Simulation summary

GdPt$_{3}$B (space group P4mm) | r²SCAN (remark: the magnetic order is undecided) | largest atom-resolved magnetic moment: 7.00 μB | magnetic polarization J: 0.00 T | magnitude of the spin polarization at the Fermi level: 0.0 % | E(lowest non-FM order) − E(FM): -2 meV per magnetic atom
TcClF3 (space group P-4c2) | r²SCAN | largest atom-resolved magnetic moment: 1.48 μB | magnetic polarization J: 0.00 T | E(lowest non-FM order) − E(FM): -54 meV per magnetic atom
MnIrP (space group P4/nmm) | r²SCAN | largest atom-resolved magnetic moment: 3.60 μB | magnetic polarization J: 0.00 T | magnitude of the spin polarization at the Fermi level: 0.0 % | E(lowest non-FM order) − E(FM): -12 meV per magnetic atom
CrBe$_{2}$C$_{2}$ (space group P6$_{3}$/mmc) | r²SCAN | largest atom-resolved magnetic moment: 1.09 μB | magnetic polarization J: 0.00 T | magnitude of the spin polarization at the Fermi level: 0.0 % | E(lowest non-FM order) − E(FM): -37.8 meV per magnetic atom
Cr$_{3}$Ti$_{2}$CN$_{4}$ (space group R$\bar{3}$m) | r²SCAN (remark: the magnetic order is undecided) | largest atom-resolved magnetic moment: 2.36 μB | magnetic polarization J: 0.00 T | magnitude of the spin polarization at the Fermi level: 0.0 % | E(lowest non-FM order) − E(FM): -152 meV per magnetic atom
K$_{8}$Ni$_{2}$Mo$_{3}$O$_{16}$ (space group C2) | r2SCAN+U (remark: the magnetic order is undecided) | largest atom-resolved magnetic moment: 0.80 μB | magnetic polarization J: 0.04 T | E(lowest non-FM order) − E(FM): 0.0 meV per magnetic atom
Ca$_{2}$MnFe$_{2}$O$_{8}$ (space group C2) | r²SCAN | largest atom-resolved magnetic moment: 3.67 μB | magnetic polarization J: 0.00 T | E(lowest non-FM order) − E(FM): -79 meV per magnetic atom
SrCoN (space group Cmcm) | r2SCAN+rVV10 | largest atom-resolved magnetic moment: 1.40 μB | magnetic polarization J: 0.00 T | E(lowest non-FM order) − E(FM): -181 meV per magnetic atom
CoNbCl$_{6}$ (space group Fdd2) | GGA-PBE | largest atom-resolved magnetic moment: 1.95 μB | magnetic polarization J: 0.11 T | E(lowest non-FM order) − E(FM): 0.3 meV per magnetic atom
Li$_{2}$MnSiO$_{4}$ (space group P1) | r2SCAN+U | largest atom-resolved magnetic moment: 4.05 μB | E(lowest non-FM order) − E(FM): -34 meV per magnetic atom
Cs$_{2}$SrCoO$_{4}$ (space group P2$_{1}$/m) | r2SCAN+U | largest atom-resolved magnetic moment: 2.96 μB | magnetic polarization J: 0.00 T | E(lowest non-FM order) − E(FM): -5 meV per magnetic atom
antiperovskite Mn3PtN (space group Pm-3m) | r²SCAN | largest atom-resolved magnetic moment: 3.39 μB | magnetic polarization J: 0.00 T | magnitude of the spin polarization at the Fermi level: 0.0 % | E(lowest non-FM order) − E(FM): -109 meV per magnetic atom
U$_{4}$PdGa$_{12}$ (space group Im$\bar{3}$m) | r²SCAN | largest atom-resolved magnetic moment: 2.32 μB | magnetic polarization J: 0.00 T | magnitude of the spin polarization at the Fermi level: 0.0 % | E(lowest non-FM order) − E(FM): -58 meV per magnetic atom
Cr$_{4}$Mn$_{3}$As$_{3}$ (space group I4/mmm) | GGA-PBE | largest atom-resolved magnetic moment: 3.08 μB | magnetic polarization J: 0.00 T | magnitude of the spin polarization at the Fermi level: 0.0 %
Cs4IrO4 (space group C2/m) | r2SCAN+rVV10 | largest atom-resolved magnetic moment: 1.16 μB | magnetic polarization J: 0.00 T | E(lowest non-FM order) − E(FM): -6 meV per magnetic atom
TmYbPt$_{6}$B$_{2}$ (space group P4mm) | GGA-PBE (remark: 4f moments left out) | largest atom-resolved magnetic moment: 0.24 μB | magnetic polarization J: 0.02 T | magnitude of the spin polarization at the Fermi level: 53 % | E(lowest non-FM order) − E(FM): 0.0 meV per magnetic atom
Cu$_{3}$Pd$_{4}$O$_{8}$ (space group Immm) | r²SCAN | largest atom-resolved magnetic moment: 0.62 μB | magnetic polarization J: 0.06 T | magnitude of the spin polarization at the Fermi level: 74 % | E(lowest non-FM order) − E(FM): 11 meV per magnetic atom
Mn2SnAs2 (space group P-3m1) | r2SCAN+rVV10 | largest atom-resolved magnetic moment: 4.00 μB | magnetic polarization J: 0.00 T | E(lowest non-FM order) − E(FM): -283 meV per magnetic atom
Ba$_{2}$FeO$_{3}$ (space group P1) | r2SCAN+U | largest atom-resolved magnetic moment: 3.68 μB | magnetic polarization J: 0.21 T | E(lowest non-FM order) − E(FM): -22 meV per magnetic atom
ordered Ta$_{0.5}$Nb$_{0.5}$S$_{2}$ (space group P$\bar{6}$m2) | r2SCAN+rVV10 | largest atom-resolved magnetic moment: 0.45 μB | magnetic polarization J: 0.08 T | magnitude of the spin polarization at the Fermi level: 26 % | E(lowest non-FM order) − E(FM): -7.5 meV per magnetic atom
KGdSiTe4 (space group P21) | r2SCAN+rVV10 (remark: the magnetic order is undecided) | largest atom-resolved magnetic moment: 7.05 μB | magnetic polarization J: 0.34 T | E(lowest non-FM order) − E(FM): 0.0 meV per magnetic atom
Cr$_{2}$Te$_{2}$Cl (space group Pnma) | r2SCAN+rVV10 | largest atom-resolved magnetic moment: 3.58 μB | magnetic polarization J: 0.69 T | magnitude of the spin polarization at the Fermi level: 100 % | E(lowest non-FM order) − E(FM): 12 meV per magnetic atom
Ca2CrRuO6 (space group P21/m) | r²SCAN | largest atom-resolved magnetic moment: 2.13 μB | magnetic polarization J: 0.00 T | E(lowest non-FM order) − E(FM): -148 meV per magnetic atom
Ni$_{3}$CoO$_{6}$ (space group R3) | r2SCAN+U | largest atom-resolved magnetic moment: 1.45 μB | magnetic polarization J: 0.39 T | magnitude of the spin polarization at the Fermi level: 100 % | E(lowest non-FM order) − E(FM): 38 meV per magnetic atom